compound	space group	case	method	remark	result
La8As5S3	R-3m	-	r2SCAN+rVV10	-	bulk modulus 77 GPa
non-crystalline Ge0.3333O0.6667	-	Cl atom occupying an O site	HSE06	this method missed its lab check; a learned potential made the glass; only 2 of 6 sites gave a value	standard deviation over sites of the vertical level above valence band (charge 0 to +1) 0.17 eV; standard deviation over sites of the vertical level above valence band (charge 0 to -1) 0.24 eV; standard deviation over sites of the vertical level above valence band (charge -1 to 0) 0.14 eV
LiTl2RhBr6	P-3m1	-	r2SCAN+rVV10	-	nearest neighbours (Rh–Br) 2.49 Å; nearest neighbours (Li–Br) 2.65 Å; nearest neighbours (Tl–Br) 3.39 Å
Ti3Au2In	P4/mmm	at 16 GPa	r2SCAN	doubtful	net moment 0.44 μB/atom
Rb4PbO4	P-1	-	r2SCAN	-	energy above hull 0.0 meV/atom; cohesive energy 3.27 eV/atom; density 4.83 g/cm³; formation energy with spin-orbit coupling -1.339 eV/atom
NaTaO3/Ba0.5Pb0.5TiO3 heterojunction grown on Ba0.5Pb0.5TiO3(001)	-	-	a dielectric-dependent hybrid with spin–orbit coupling	this method failed a lab check: barrier for electrons	electron barrier from the first layer into the second -0.574 eV
CeYCu2O2Te2	P4mm	-	r2SCAN	-	energy of formation -2.01 eV/atom
6H-perovskite Ba3CaRu2O9	-	-	Meep, on r2SCAN with the gap of HSE06	-	wire-grid extinction ratio at 193 nm 14.9 dB; wire-grid transmittance at 193 nm 40 %
CsPuBr6	R-3m	-	r2SCAN+U	-	electrons per atom (filled shells, Cs 5p) 6.0; band centre from the valence band top (filled shells, Cs 5p) -6.88 eV; electrons per atom (filled shells, Pu 6d) 2.5; electrons per atom (filled shells, Pu 5f) 4.9; band centre from the valence band top (filled shells, Pu 5f) -2.04 eV; electrons per atom (filled shells, Br 4p) 5.2
silicon diselenide (SiSe2)	P-4m2	-	r2SCAN+rVV10	-	nearest neighbours (Si–Se) 2.30 Å
Pnnm NiSb2(101) on Fddd RuGa2(010)	-	-	r2SCAN+rVV10	this method failed a lab check: work of separation	work of separation 2.28 J/m²
LaVSe4	P-1	-	r2SCAN+rVV10	-	nearest neighbours (V–Se) 2.22 Å; nearest neighbours (La–Se) 3.00 Å